Compound  Space group  Functional  Result
Li2GeTe3  Imm2  PBEsol  conventional cell volume (12 atoms) 353.1 Å³
Sc4CSeS2  Cmmm  PBEsol  unit cell volume 263.8 Å³; number of atoms in the cell 16
Sn3ZnO4  Amm2  HSE06+D3  unit cell volume 558.6 Å³; number of atoms in the cell 32; volume per atom 17.46 Å³
Ta8Si  I4/mmm  PBEsol  cell volume V (Z = 2) 309.2 Å³